tetragonal YLiOTe (space group No. 129)
functional: r²SCANh
total magnetic moment per formula unit: 0.00 μB

CaMoO3 (space group Pnma)
functional: GGA-PBEsol
magnetic moment per formula unit: 0.00 μB

hexagonal NbHfB4 (space group No. 191)
functional: r²SCAN
magnetic moment: 0.00 μB per formula unit

tetragonal W2ZnCuSr4O12 (space group No. 83)
functional: r²SCAN+U
net moment: 0.00 μB per formula unit

NaSr2(SO4)2(OH) (space group P31)
functional: GGA-PBEsol
total spin moment: 0.00 μB/formula unit

Li2Al2SeSCl4 (space group C2)
functional: r²SCAN+rVV10
net moment: 0.00 μB per formula unit

orthorhombic VFeO3F (space group No. 36)
functional: r²SCAN
net magnetic moment: 0.00 μB/formula unit

orthorhombic ZrFe2O5 (space group No. 63)
functional: PBE+U
total spin moment: 0.00 μB/formula unit

monoclinic Cu2Ba2P2Te2O13 (space group No. 15)
functional: r²SCAN
net moment: 0.00 μB/formula unit

rock-salt CrN (space group No. 225)
functional: WC
remark: not the ground state
net moment: 1.88 μB per formula unit

hexagonal LiCs3Si4 (space group No. 186)
functional: r²SCAN
magnetic moment: 0.00 μB per formula unit

MnCoF4 (space group Cmmm)
functional: LDA+U
remark: other calculations of this phase find no net moment
total magnetic moment: 2.00 μB per formula unit

monoclinic CrO2F2 (space group No. 14)
functional: r²SCAN+rVV10
net moment: 0.00 μB per formula unit

rhombohedral Mg2PBr (space group No. 166)
functional: r²SCAN
net magnetic moment: 0.00 μB per formula unit

BaSrYFeO6 (space group F-43m)
functional: WC
remark: another spin order may be lower
magnetic moment: 3.0 μB per formula unit

monoclinic AlBeCsF6 (space group No. 11)
functional: r²SCAN
net magnetic moment: 0.00 μB/formula unit

orthorhombic SrLiAs (space group No. 62)
functional: optB86b-vdW
total magnetic moment: 0.00 μB/formula unit

rhombohedral ScSiTe3 (space group No. 148)
functional: HSE06+D3
magnetic moment per formula unit: 0.00 μB

trigonal BaNa2O2 (space group No. 164)
functional: r²SCAN
magnetic moment: 0.00 μB per formula unit

PtMn (space group P4/mmm)
functional: LDA (VWN)
net moment per formula unit: 0.00 μB

orthorhombic SiNCl (space group No. 29)
functional: r²SCAN+rVV10
net moment per formula unit: 0.00 μB

tetragonal Cu3Ti2 (space group No. 139)
functional: r²SCAN
remark: other calculations of this phase find no net moment
net magnetic moment: 1.28 μB per formula unit

triclinic TcLaNa13KSi4O20 (space group No. 1)
functional: r²SCAN
net magnetic moment: 0.00 μB per formula unit

tetragonal Os2BaGe2 (space group No. 139)
functional: r²SCAN+rVV10
magnetic moment per formula unit: 0.00 μB